Computed values

When SrCa2P2 in P-3m1, trigonal is calculated with DFT (PBEsol), the unit cell volume is 138.4 Å³ and the number of atoms in the cell is 5. When Ca4Zr4O11 in Amm2, orthorhombic is calculated with MACE-MPA-0 (machine-learned potential), the unit cell volume is 547.0 Å³ and the number of formula units Z is 2.